Calculated properties

When Ca2Al2Se5 in P-3m1, No. 164 is calculated with HSE06+D3, the C33 is 35.53 GPa, the C44 is 10.29 GPa and the Poisson's ratio from the Hill-averaged bulk and shear moduli is 0.266.

When Fe0.59B0.29Sc0.12 metallic glass is calculated with r2SCAN (remark: a learned potential made the glass), the density is 6.20 g/cm^3.

When Ba3B2N4 in Immm, No. 71 is calculated with HSE06, the calculated lowest direct bandgap is 2.66 eV and the calculated band gap in the presence of spin-orbit coupling is 2.50 eV.

When Ca2MgGa6 in P-3m1, No. 164 is calculated with r2SCAN, the ω_p is 4.81 eV, the rms Fermi velocity ⟨v_F²⟩^(1/2) is 7.19 ×10⁵ m/s, the product of resistivity and mean free path is 16.2 ×10⁻¹⁶ Ω m², the lowest Drude plasma frequency is 3.66 eV, the ω_p,max is 5.29 eV and the ρλ along the most favorable axis is 13.9 ×10⁻¹⁶ Ω m².